| Compound | Symmetry | Theory | Remark | Result |
|---|---|---|---|---|
| Na2LiSb | F-43m, No. 216 | MACE-MPA-0 (machine-learned potential) | - | unit cell volume (Z = 4) 369.9 Å³ |
| Cs2ScAlTe4 | C2, No. 5 | r²SCAN+D3(BJ) | - | unit-cell volume 672.9 Å³; number of formula units Z 2 |
| Nb3WTe2S6 | Imm2 | rev-vdW-DF2 | - | unit cell volume (24 atoms) 502.3 Å³; volume per atom 20.93 Å³ |
| Si2C3 | R3m, No. 160 | GFN1-xTB (tight binding) | doubtful: it relaxed to a cell whose proportions differ from the given one's by over 8% | unit-cell volume (hexagonal axes, Z = 6) 312.4 Å³ |
| Cs2MgSnTe4 | I-42m | HSE06 hybrid DFT | - | volume of the unit cell (Z = 2) 648.9 Å³ |
| ZnSi | P2_1/m, No. 11 | r²SCAN+D3(BJ) | - | unit-cell volume (Z = 2) 70.09 Å³; volume per atom 17.52 Å³ |
| ordered Zn0.5Cd0.5Sn0.5Ge0.5As2 | P1, No. 1 | MACE-MPA-0 (machine-learned potential) | - | cell volume 633.2 Å³; number of atoms in the cell 24; volume per atom 26.39 Å³ |
| ZrSnPtS6 | Cm, No. 8 | optPBE-vdW | - | conventional cell volume 403.9 Å³; number of formula units Z 2; volume per atom 22.44 Å³ |